SrAuBi (space group P4/nmm) by DFT-LDA (remark: doubtful: it includes the strain energy of another functional's geometry) => relative energy vs. the P-6m2 polymorph 31.65 meV/atom